Mn2B (I4/mcm, No. 140) by r²SCAN → conventional cell volume (Z = 4) 102.7 Å³
Ag2BeGeS4 (I-4) by r²SCAN → conventional cell volume (Z = 2) 316.2 Å³, volume per atom 19.76 Å³
KPt2Se3 (R-3m) by r²SCAN → conventional cell volume (hexagonal axes, 36 atoms) 927.0 Å³
YScAg6 (C2/m, No. 12) by r²SCAN → conventional cell volume (Z = 2) 305.8 Å³
SrZn2Al2 (I4/mmm, No. 139) by r2SCAN+rVV10 → conventional cell volume 201.2 Å³, number of formula units Z 2
ScPdCuSn (F-43m, No. 216) by r²SCAN → conventional cell volume 270.2 Å³, number of formula units Z 4, volume per atom 16.88 Å³
SrScRh4 (F-43m, No. 216) by r²SCAN → conventional cell volume (24 atoms) 420.0 Å³
Ba2CuF6 (Cmce, No. 64) by r2SCAN+U → conventional cell volume 544.7 Å³, number of atoms in the cell 36
In3Ga5Sb5As3 (Pmm2, No. 25) by GGA-PBEsol → conventional cell volume (16 atoms) 455.3 Å³
AuBr (P42/ncm) by vdW-DF-cx → conventional cell volume 216.7 Å³, number of formula units Z 4
Bi3Mg2Nb3O14 (R-3m, No. 166) by r²SCAN → conventional cell volume (hexagonal axes) 845.5 Å³, number of atoms in the cell 66, volume per atom 12.81 Å³
NaScNp2O8 (Cmmm, No. 65) by r2SCAN+U → conventional cell volume (24 atoms) 319.7 Å³
MgPb3S3Se (Cm, No. 8) by MACE-MPA-0 (machine-learned potential) → conventional cell volume (16 atoms) 412.4 Å³
Ta2Zr5 (I4/mmm, No. 139) by HISS → conventional cell volume (14 atoms) 310.0 Å³, volume per atom 22.14 Å³
Cs2CdSnTe4 (I-42m) by r2SCAN+rVV10 → conventional cell volume (16 atoms) 623.7 Å³
rutile TiO2 (P42/mnm, No. 136) by GFN1-xTB (tight binding) → conventional cell volume (Z = 2) 55.61 Å³
Mo4IrPt3 (Amm2, No. 38) by PET-OMat-S (machine-learned potential) → conventional cell volume 243.9 Å³, number of atoms in the cell 16
NbAu (Pmma, No. 51) by PET-OMat-S (machine-learned potential) → conventional cell volume (Z = 2) 70.93 Å³, volume per atom 17.73 Å³
RuPt2 (P-3m1, No. 164) by SevenNet-l3i5 (machine-learned potential) → conventional cell volume 45.35 Å³, number of formula units Z 1, volume per atom 15.12 Å³
Ti3Hf3Al2C4 (P-3m1, No. 164) by GGA-PBEsol → conventional cell volume (12 atoms) 165.5 Å³
VRuFePt (Pmmm, No. 47) by GGA-PBEsol (remark: doubtful) → conventional cell volume (Z = 1) 51.56 Å³, volume per atom 12.89 Å³
Ta3TiV2N6 (P-6) by DFT-LDA → conventional cell volume 120.6 Å³, number of formula units Z 1, volume per atom 10.05 Å³
EuYBiAuO6 (P-1, No. 2) by r²SCAN → conventional cell volume 292.8 Å³, number of atoms in the cell 20
Sr5Se4Te (I4/m, No. 87) by BEEF-vdW → conventional cell volume 665.9 Å³, number of formula units Z 2
LaCoIn (C2/m, No. 12) by r²SCAN → conventional cell volume (12 atoms) 270.8 Å³
Pt4Sn3GeSe4 (P1) by HSE → conventional cell volume (12 atoms) 241.1 Å³
Ti2AuBe2 (P4/mbm, No. 127) by GGA-PBEsol → conventional cell volume 129.2 Å³, number of atoms in the cell 10
Au4In3Sn (Pmm2, No. 25) by CHGNet 0.3.0 (machine-learned potential) (remark: doubtful: it relaxed to a cell whose proportions differ from the given one's by over 8%) → conventional cell volume (8 atoms) 178.5 Å³, volume per atom 22.31 Å³
IrPt (R-3m) by DFT-LDA → conventional cell volume (hexagonal axes, 6 atoms) 85.30 Å³
BaPtZn2Si (I4mm, No. 107) by vdW-DF3-opt2 → conventional cell volume 204.7 Å³, number of atoms in the cell 10
MgPd6Ga (P4/mmm) by HSE → conventional cell volume (Z = 1) 120.0 Å³, volume per atom 15.00 Å³
In2Ga4PSb5 (P3m1, No. 156) by r²SCAN → conventional cell volume 352.0 Å³, number of formula units Z 1